Formula	Symmetry	Theory	Result
tetragonal Cs2NaSnOF5	I4mm	r2SCAN	effective mass of conduction electrons within the a–b plane 0.60 mₑ; effective electron mass in the c direction 0.54 mₑ
Sr2MnSi2O7	P-421m	r²SCAN+U	effective mass of conduction electrons within the a–b plane 0.46 mₑ; effective electron mass in the c direction 0.51 mₑ
triclinic KGaTe3	P1	r²SCAN+rVV10	electron effective mass along an axis tilted 22 degrees from [10−1] 1.0 mₑ; effective electron mass at 14° to the b* axis 2.2 mₑ; me* at 18° from a 4.9 mₑ
Fr3WH7	Fmm2	r2SCAN	effective electron mass in the c direction 0.76 mₑ; electron effective mass along b 0.84 mₑ; electron m* (∥ a) 1.1 mₑ
trigonal CdZrBr6	P-31c	r²SCAN+rVV10	effective mass of conduction electrons within the a–b plane 2.3 mₑ; effective electron mass in the c direction 36 mₑ
monoclinic CsCdScSe3	P21/m	r²SCAN+rVV10	electron effective mass along b 0.43 mₑ; me* at 7° from a 1.9 mₑ; me* (7° from c*) 11 mₑ
Rb3PrPm2O6	C2/m	r2SCAN	electron effective mass at 13° from the c axis 0.63 mₑ; electron effective mass perpendicular to that direction 0.62 mₑ